Computed values

Formula, Space group, Functional, Enthalpy of formation [eV/atom]
Al2 Si2 Tb1, P-3m1, r²SCAN, -0.43